DFT results

trigonal InSiS3 (P-31m, no. 162), temp. 300 K by r²SCAN+rVV10 => median speed of heat-carrying phonons along the lowest-κ direction 1.8 km s⁻¹, median lifetime of heat-carrying phonons along the direction of lowest thermal conductivity 52 ps